DFT results

Calculations on monoclinic LiH₃S₂ (space group C2/m) with r2SCAN+D3(BJ) yield an electron band mass of 0.54 m₀.